cubic perovskite SrFeO3 (space group Pm-3m), (100) surface, ending in SrO over FeO2; r²SCAN; work function 2.7 eV
Hf2PdSb3(101) surface (space group P-4m2, no. 115), outermost layer a half-occupied layer of Sb, subsurface Sb and Hf; r²SCAN; work function 4.7 eV
HfZnGa2(114) surface (space group I4/mmm, no. 139); PBEsol; work function 4.2 eV
Ca2MgPt2(101) surface (space group Immm, no. 71), outermost layer a half-occupied layer of Mg, subsurface Ca; r²SCAN; work function 3.0 eV
NbRu2Ir(001) surface (space group P4/mmm, no. 123), outermost layer 2 Ru, subsurface NbIr; r²SCAN; work function 4.5 eV
Mn3Ni(0001) surface (space group P63/mmc, no. 194); r²SCAN; work function 4.6 eV
Sc3AsP2 (space group P-3m1), (0001) surface, ending in half a plane of As over Sc; r²SCAN; work function 5.5 eV
Sc2Nb2AlC3(10-10) surface (space group P63/mmc, no. 194); PBEsol; work function 3.0 eV
La2Rh6B(110) surface (space group Fm-3m, no. 225), outermost layer La2Rh2B, subsurface 4 Rh; r²SCAN; work function 3.0 eV
Ca2Ag3Au(20-1) surface (space group Cm, no. 8), outermost layer CaAg, subsurface Au; r²SCAN; work function 3.0 eV
ThIrAl(11-20) surface (space group P-62m, no. 189), outermost layer 2 Al, subsurface 3 Ir; r²SCAN; work function 4.1 eV
CaAu3Ga (space group Pa-3), (110) surface, ending in Ga (out of Ca2Ga2) over Au; r²SCAN; work function 4.2 eV